| Compound | Space group | Method | Bulk modulus [GPa] |
|---|---|---|---|
| orthorhombic ZnGeAsP | I2$_1$2$_1$2$_1$ | r2SCAN+rVV10 | 79 |
| Ho3ScO6 | R-3 | DFT-r2SCAN | 164 |